First-principles data

PET-OMAD-S (machine-learned potential) run on monoclinic In2Ga2Te3S in Cm (remark: doubtful: the cells may differ in a second way, such as a distortion that only some of them made, so their differences needn't come from the stated change) finished: energy relative to the Fmm2 ordering = -0.736 meV per atom